Calculated properties

Within DFT (LDA), zinc blende cadmium(II) telluride (#216) is found to have a conventional cell volume (Z = 4) of 265.3 Å³ and a volume per atom of 33.16 Å³. monoclinic Sc3Mg4Sb2N9 (#12) was studied in r2SCAN+rVV10, where its volume of the unit cell (36 atoms) equals 389.5 Å³. Within DFT (PBEsol), monoclinic Ge3SSeTe (#8) is found to have a cell volume of 270.1 Å³ and a number of atoms in the cell of 12. Ta6MoW3 (Amm2) was studied in DFT (PBEsol), where its cell volume equals 333.9 Å³, its number of formula units Z equals 2 and its volume per atom equals 16.69 Å³. Within SevenNet-l3i5 (machine-learned potential), hexagonal Fe2ZrHfSi2 (#189) is found to have a cell volume V of 265.1 Å³, a number of formula units Z of 3 and a volume per atom of 14.73 Å³. orthorhombic KRbS3 (#36) was studied in optB88-vdW, where its unit cell volume (20 atoms) equals 563.6 Å³ and its volume per atom equals 28.18 Å³. Within DFT (r2SCAN), rhombohedral Sn3Ni8Mn5 (#166) is found to have a cell volume V (hexagonal axes, Z = 3) of 641.3 Å³. CuCo2S4 (Fd-3m) was studied in DFT (PBE), where its unit cell volume equals 851.5 Å³ and its number of atoms in the cell equals 56. Within PET-OMat-S (machine-learned potential), orthorhombic In3SbAs2 (#44) is found to have a conventional cell volume of 382.1 Å³, a number of atoms in the cell of 12 and a volume per atom of 31.84 Å³. Within DFT (LDA), tetragonal Ga4PAsSb2 (#82) is found to have a unit cell volume of 384.8 Å³ and a number of atoms in the cell of 16. Within DFT (r2SCAN), orthorhombic Ca5Ge2S (#63) is found to have a unit cell volume (32 atoms) of 863.7 Å³. trigonal Zn5HgS5Se (#156) was studied in revTPSS, where its cell volume V (Z = 1) equals 250.1 Å³. tetragonal zirconium titanate (#109) was studied in revTPSS, where its unit cell volume equals 282.9 Å³ and its number of atoms in the cell equals 24. Within vdW-DF3-opt1, trigonal ReSnS3Se (#156) is found to have a unit cell volume (Z = 1) of 122.6 Å³ and a volume per atom of 20.43 Å³. Within PET-OMat-S (machine-learned potential), GeSi2C3 (Cm) is found to have a unit cell volume of 137.7 Å³, a number of atoms in the cell of 12 and a volume per atom of 11.48 Å³. hexagonal Zr3Sc8Na3S16 (#194) was studied in DFT (r2SCAN), where its conventional cell volume equals 1202 Å³, its number of formula units Z equals 2 and its volume per atom equals 20.04 Å³. Within DFT (r2SCAN), rhombohedral Pb4SnSe2Te3 (#160) is found to have a volume of the unit cell (hexagonal axes) of 963.9 Å³, a number of formula units Z of 3 and a volume per atom of 32.13 Å³. Within DFT (r2SCAN), orthorhombic FeW5Ta6 (#71) is found to have a unit cell volume of 394.6 Å³ and a number of atoms in the cell of 24. Within r2SCAN+D3(BJ)-ATM, rhombohedral La8Sb5S3 (#166) is found to have a conventional cell volume (hexagonal axes, 48 atoms) of 1497 Å³. rhombohedral MgCa2Si3 (#166) was studied in AM05, where its volume of the conventional unit cell (hexagonal axes) equals 349.5 Å³, its number of formula units Z equals 3 and its volume per atom equals 19.42 Å³. trigonal PbAlLaGe (#156) was studied in DFT (LDA), where its volume of the unit cell equals 201.4 Å³ and its number of formula units Z equals 2. Within revPBE, hexagonal NbLiBr3 (#194) is found to have a cell volume (10 atoms) of 344.8 Å³ and a volume per atom of 34.48 Å³. monoclinic AlGaInSb2As (#9) was studied in DFT (r2SCAN), where its unit-cell volume equals 686.9 Å³ and its number of atoms in the cell equals 24. Within DFT (r2SCAN), monoclinic Fe4VGe (#12) is found to have a unit cell volume (12 atoms) of 147.1 Å³. Within DFT (r2SCAN), orthorhombic scandium monogermanide (#63) is found to have a unit-cell volume (8 atoms) of 152.5 Å³ and a volume per atom of 19.06 Å³. trigonal SnTi2O6 (#162) was studied in r2SCAN+U+rVV10, where its volume of the conventional unit cell (9 atoms) equals 96.39 Å³. tetragonal Cu2SrAs2 (#139) was studied in DFT (r2SCAN), where its unit cell volume (10 atoms) equals 189.8 Å³ and its volume per atom equals 18.98 Å³. Within DFT (PBE), corundum-type indium sesquioxide is found to have a conventional cell volume (hexagonal axes, 30 atoms) of 403.0 Å³ and a volume per atom of 13.43 Å³. Cs3Ac2Cl9 (P321) was studied in DFT (PBE), where its unit cell volume (14 atoms) equals 616.7 Å³ and its volume per atom equals 44.05 Å³. Within DFT (r2SCAN), orthorhombic AlMoNb2Zr2 (#38) is found to have a volume of the conventional unit cell of 455.5 Å³, a number of formula units Z of 4 and a volume per atom of 18.98 Å³. Ta4Ru5Zn (P4/mmm) was studied in DFT (r2SCAN), where its unit cell volume equals 153.0 Å³ and its number of formula units Z equals 1. Within PET-OMat-S (machine-learned potential), monoclinic HgIn4Te3 (#13) is found to have a unit cell volume of 499.8 Å³, a number of formula units Z of 2 and a volume per atom of 31.24 Å³.